Task: estimate the r2SCAN+rVV10 result for Ba$_3$Au$_2$Zn$_2$Sb$_4$ (P$\bar{3}$m1, No. 164).
Answer: electrons per atom (filled shells, Ba 5p) 6.0, band centre from the Fermi level (filled shells, Ba 5p) -14.03 eV, electrons per atom (filled shells, Au 5d) 9.8, band centre from the Fermi level (filled shells, Au 5d) -4.98 eV, electrons per atom (filled shells, Zn 3d) 10 and band centre from the Fermi level (filled shells, Zn 3d) -7.69 eV

Q: What does PBEsol give for VNi (Cmmm, No. 65) (on the lattice of VRh) (remark: without LO-TO splitting)?
A: The highest zone-center phonon frequency is 237 cm⁻¹.

Task: estimate the r2SCAN result for La3CoAl (C2/m).
Answer: unscreened plasma energy of free electrons 2.23 eV, least unscreened plasma energy over polarisations 1.89 eV, lowest plasmon 11.80 eV, plasmonic quality −ε1/ε2 at 633 nm 0.07, sunlight absorbed by an opaque piece 40 % and daylight through a 10 nm film 20 %

Q: What does r2SCAN give for L12 Ni$_3$Ge (Pm$\bar{3}$m, No. 221)?
A: The mean on site force constant (Ni) is 153 N/m and the mean on site force constant (Ge) is 138 N/m.

Task: estimate the r2SCAN+U+rVV10 result for KMnBr$_2$F (P4/mmm, No. 123).
Answer: Neel temperature 89 K, mean field temperature 133 K, Curie Weiss temperature -159 K, magnon bandwidth 14 meV, fastest magnon speed 7.3 km/s and slowest magnon speed 3.5 km/s

Q: What does r2SCAN+U give for CrTiO$_4$ (Cc, No. 9)?
A: The net magnetic moment is 0.33 μB per atom.

Task: estimate the r2SCAN+rVV10 result for the (010) surface plane of BaPdS$_2$ (Cmcm, No. 63) (Ba-terminated, with 2 S beneath).
Answer: surface energy 0.59 J/m²

Task: estimate the HSE06 result for YGaSe$_2$ (Pm, No. 6) (remark: doubtful).
Answer: mean electron effective mass 0.22 electron masses

Task: estimate the r2SCAN result for La$_3$Cu$_9$Zn$_2$ (Immm, No. 71).
Answer: plasma frequency 3.71 eV, rms Fermi velocity 4.46 ×10⁵ m/s, resistivity times mean free path 16.9 ×10⁻¹⁶ Ω m², lowest plasma frequency 3.22 eV, highest plasma frequency 4.29 eV and resistivity times mean free path along best axis 13.1 ×10⁻¹⁶ Ω m²

Q: What does r2SCAN give for Y$_3$Co$_2$Si$_7$ (Amm2, No. 38)?
A: The interband ε2 (0.5 eV) is 57, the interband ε2 (0.75 eV) is 33, the interband ε2 (1 eV) is 24, the interband ε2 (1.25 eV) is 24, the interband ε2 (1.5 eV) is 21 and the interband ε2 (2 eV) is 23.

Q: What does the study of adsorption in HSE06 (starting from r2SCAN+rVV10's structures) give for the (100) surface plane of Sc$_2$GeS (I4$_1$/amd, No. 141) (slab: large)?
A: The adsorption energy of H by HSE06 is -0.07 eV.

Task: estimate the HISS result for Nb$_3$Mo$_2$Ru (P4/mmm, No. 123).
Answer: calculated band gap 0.00 eV

Task: estimate the HSE06 result for SmSbO4 (P21/c) (remark: 4f levels left out).
Answer: calculated least direct gap 4.28 eV

Task: estimate the HSE06 result for SrO$_2$ (strontium peroxide) (C2/c, No. 15).
Answer: calculated band gap 5.08 eV

Task: estimate the r2SCAN result for orthorhombic LuFeO$_3$ (remark: in its own antiferromagnetic order).
Answer: net magnetic moment 0.00 μB per atom
As measured, it has a saturation moment per atom of 0.0108 μB (orthoferrite, in a saturating field, weak ferromagnetic moment of canted antiferromagnet).

Q: What does r2SCAN give for Nb$_3$Cu$_2$ (I4/mmm, No. 139)?
A: The shear modulus is 59.7 GPa, the Young's modulus is 161 GPa, the Poisson ratio is 0.34, the density is 8.61 g/cm³, the hydrostatic bulk modulus is 172 GPa and the universal anisotropy index is 0.22.